DFT results

Within HSE, hexagonal Ba2Zn2SnAs (P-6m2) is found to have a theoretical band gap of 0.00 eV. Within HSE, tetragonal Co3CuAl2 (P4mm) (+1.5% equibiaxial strain in (001)) is found to have a net moment of 0.87 μB per atom. monoclinic K3La2PuS6 (C2/m) was studied in r2SCAN+rVV10, where its magnetisation equals 0.17 T. triclinic C12H30CdI10N6O6 (P-1) was studied in r2SCAN+rVV10, where its energy above hull equals 126 meV/atom, its cohesive energy equals 3.88 eV/atom, its density equals 3.06 g/cm³ and its formation energy with spin-orbit coupling equals -0.427 eV/atom. The (0001) surface plane of hexagonal hafnium digermanide (HfGe2) (P6_222) (7.0 Å slab) was studied in r²SCAN, where its theoretical band gap equals 0.00 eV. Measurements on bulk HfGe2 (Cmcm) find a band gap of 0 eV (a metal, no gap). Within r²SCAN, Ba2Ni5Ge4 (C2/m) is found to have a bulk modulus of 69 GPa. Within r2SCAN+rVV10, triclinic C22H20F4I2N4O2 (P-1) is found to have a shear modulus of 6.5 GPa, a Young's modulus of 16.7 GPa, a Poisson ratio of 0.28, a density of 2.09 g/cm³, a hydrostatic bulk modulus of 11.1 GPa and a universal anisotropy index of 4.5. Within r²SCAN, the (131) surface plane of monoclinic Hf5TiN6 (C2/m) (Hf5TiN6-terminated, with Hf5TiN6 beneath) is found to have an outer atoms move out from slab middle (Hf) of -0.10 Å, an outer atoms move out from slab middle (N) of 0.07 Å and an outer atoms move out from slab middle (Ti) of -0.21 Å. The (100) surface plane of monoclinic Cu2ZnSiTe2Se2 (C2) (terminated by half a layer of Cu, with Te beneath) was studied in r²SCAN, where its outer atoms move out from slab middle (Cu) equals -1.15 Å. Within r²SCAN, monoclinic Rh6IrZn (C2/m) is found to have a states at Fermi level with spin-orbit coupling of 1.01 per eV per atom and a cohesive energy with spin-orbit coupling of 5.03 eV/atom. Within r²SCAN, S on O's site in amorphous La2Si2O7 (mean over sites) (remark: the same calculation in HSE06 failed its lab check; a learned potential made the glass) is found to have a transition level above valence band (+2/+1) of 1.54 eV, a transition level above valence band (+1/0) of 0.60 eV, a transition level above valence band (0/-1) of 4.67 eV and a transition level above valence band (+2/0) of 1.07 eV. Ir-193 Moessbauer spectrometry of hexagonal Y6IrTe2 (P-62m) was studied in r2SCAN+rVV10, where its isomer shift against Ir metal (Ir) equals 2.34 mm/s. Within r²SCAN, Pd5Au6Zn (Immm) is found to have a unscreened plasma energy of free electrons of 5.62 eV, a least unscreened plasma energy over polarisations of 5.07 eV, a plasmonic quality −ε1/ε2 at 633 nm of 0.41, a sunlight absorbed by an opaque piece of 35 %, a daylight through a 10 nm film of 29 % and a width of hyperbolic range of 0.00 eV. Within r²SCAN, monoclinic Ag2HgGeS4 (Pc) is found to have a mean electron mass of 0.15 electron masses. Within r2SCAN+U+rVV10 shifted to the HSE06 gap, monoclinic Ti3ICl7 (Cm) is found to have a theoretical onset above band gap of 0.08 eV, an onset of direct absorption at 10 per μm of 1.25 eV, a direct absorption at 589 nm of 0.42 per μm and an efficiency of an ideal solar cell 0.5 μm thick by direct absorption of 23.3 %. Within r²SCAN, tetragonal La5InS8 (I-4) (remark: signs depend on the cell's orientation) is found to have a second-harmonic coefficient (d14) of 12.2 pm/V and a second-harmonic coefficient (d31) of 4.90 pm/V. Within BEEF-vdW, Se substituting for Bi in Ca4Bi2O (I4/mmm) (1 in 10) (remark: doubtful: it includes the strain energy of another functional's geometry) is found to have a substitution energy of -0.86 eV. Within r²SCAN, cubic pyrochlore calcium pyroniobate is found to have a bulk modulus of 155 GPa. C10H8BrN (P21/c) was studied in r2SCAN+rVV10, where its hole mass (at 5° from [10−1]) equals 9.5 m_e, its hole mass (along b) equals 12 m_e and its hole mass (at 19° from [101]) equals 15 m_e. Within r2SCAN+rVV10, monoclinic BaPbMgTe3 (P2_1/m) is found to have a mean Bader basin volume (Ba) of 29.7 Å³, a mean Bader basin volume (Pb) of 28.0 Å³, a mean Bader basin volume (Mg) of 7.3 Å³ and a mean Bader basin volume (Te) of 50.9 Å³. An oxygen self-interstitial in orthorhombic indium vanadate (growth conditions giving the lowest defect formation energy) was studied in r2SCAN with HSE06 band edges, where its formation energy with Fermi level in mid gap equals 2.75 eV. Within r2SCAN+U, the (111) surface plane of monoclinic YNMO (Y2NiMnO6) (P2_1/c) (terminated by 3 O, with O beneath) is found to have a filled surface states above valence top of 0.47 eV, an empty surface states below conduction bottom of 0.51 eV and a tensile surface stress averaged over directions of 1.3 N/m. HfNi4As2 (P42/mnm) was studied in r²SCAN, where its plasma energy equals 3.4 eV, its root mean square Fermi speed equals 0.26 ×10⁶ m/s, its states of both spins at Fermi level equals 0.88 per eV per atom, its electron phonon coupling lambda equals 0.45, its transport electron phonon coupling equals 0.47 and its phonon energy below which half of the transport coupling lies equals 15 meV. The 237Np Mössbauer spectrum of CrNpCl6 (C2/m) was studied in r2SCAN+rVV10, where its isomer shift against NpAl2 (Np) equals 25 mm/s. monoclinic RbMnICl2 (P2_1/m) was studied in HSE, where its theoretical band gap equals 5.14 eV. Ag2PtIn (P4/mmm) was studied in r²SCAN, where its states at the Fermi level per eV per atom of its element (Ag 4d) equals 0.068, its states at the Fermi level per eV per atom of its element (Pt 5d) equals 0.34, its states at the Fermi level per eV per atom of its element (In 5s) equals 0.075 and its states at the Fermi level per eV per atom of its element (In 5p) equals 0.49. cubic LaCuAgIn (F-43m) was studied in r²SCAN, where its permittivity at 633 nm (ε1) equals -12 and its permittivity at 633 nm (ε2) equals 15. Within r2SCAN+U, monoclinic CaFeAs2O7 (P2_1/c) is found to have an energy above hull of 19 meV/atom and a density of 4.00 g/cm³. tetragonal AuCu2Zn (P4/mmm) was studied in HSE, where its lowest optical phonon at the zone centre (negative if imaginary) equals 105.0 cm⁻¹. SrPtBi (I41md) was studied in r2SCAN+rVV10, where its interband ε2 (3 eV) equals 10 and its interband ε2 (5 eV) equals 5.5. Within r2SCAN+rVV10, monoclinic Er2OBr3 (C2/m) is found to have a hole mass (along b) of 3.7 m_e. Within r²SCAN, trigonal Ba3NbFe2S9 (P-3m1) (under 0.5 GPa pressure) is found to have a density of states within about 0.4 eV of the Fermi level of 0.429 states/eV per atom, a spin polarisation near the Fermi level of -25.56 % and a largest spin moment on one atom of 3.485 μB.